Computed values

orthorhombic Sr2Ga2O5 (#46) by r2SCAN -> conventional cell volume (36 atoms) 477.0 Å³, volume per atom 13.25 Å³
trigonal YTlPbI6 (#149) by LDA -> cell volume (Z = 1) 372.4 Å³
orthorhombic Li2HSeCl (#74) by PBEsol -> unit-cell volume (Z = 4) 390.7 Å³
hexagonal HfN (#194) by PET-MAD-S 1.6 (machine-learned potential) -> cell volume V 45.99 Å³, number of formula units Z 2
YAu2 (I4/mmm) by r²SCAN+D4 -> volume of the unit cell 123.8 Å³, number of atoms in the cell 6
rhombohedral Pr2Mn15Ga2 (#166) by PBE -> unit cell volume (hexagonal axes) 796.9 Å³, number of atoms in the cell 57
LuInF4 (C2/c) by HSE03+SOC -> volume of the unit cell 458.7 Å³, number of formula units Z 4, volume per atom 19.11 Å³
triclinic HSe (#2) by BEEF-vdW -> cell volume V 93.64 Å³, number of formula units Z 2, volume per atom 23.41 Å³
tetragonal TaNbSi2As2 (#99) by r²SCAN+SOC -> cell volume V 96.83 Å³, number of formula units Z 1
tetragonal Ni2MnF6 (#136) by PBEsol -> unit cell volume 206.3 Å³, number of formula units Z 2
monoclinic Y2Ta3Si2B2 (#14) by PBE -> unit-cell volume (18 atoms) 291.6 Å³, volume per atom 16.20 Å³
Ag (Fm-3m) by WC -> unit cell volume (4 atoms) 67.07 Å³
RbNaMg2H6 (P4/mmm) by r²SCANh -> cell volume V 124.7 Å³, number of formula units Z 1
trigonal PtSeTe (#156) by LDA -> volume of the unit cell 64.13 Å³, number of formula units Z 1
AgAlSnS4 (Imma) by r2SCAN -> unit cell volume 577.1 Å³, number of atoms in the cell 28
LaSc2Rh (Pnma) by r2SCAN -> volume of the conventional unit cell 394.2 Å³, number of formula units Z 4
HgGeTe (P3m1) by rVV10 -> unit cell volume (Z = 1) 90.78 Å³
tetragonal Hf2CuAl (#123) by r2SCAN -> cell volume V 69.92 Å³, number of atoms in the cell 4
PbCdSSe (P3m1) by PBE -> cell volume V 393.1 Å³, number of formula units Z 3
monoclinic Mn2Si(P2O7)2 (#15) by r²SCAN+U -> unit-cell volume (Z = 4) 1050 Å³
rhombohedral Ir5Cu2Ni (#166) by PBEsol -> unit-cell volume (hexagonal axes) 314.8 Å³, number of atoms in the cell 24, volume per atom 13.11 Å³
InAlO3 (R3m) by SCAN -> unit cell volume (hexagonal axes) 162.2 Å³, number of formula units Z 3
KMnFeAs2 (Cmme) by SevenNet-0 (machine-learned potential) -> cell volume 410.3 Å³, number of atoms in the cell 20
tetragonal CaSbS2F (#129) by optB86b-vdW -> unit cell volume (Z = 2) 203.3 Å³